Computed values

Calculations on WPt2 intermetallic [I4/mmm, no. 139] with DFT-r2SCAN yield an imaginary dielectric function ε_2 (interband only) at 3 eV of 15 and an imaginary dielectric function ε_2 (interband only) at 5 eV of 11.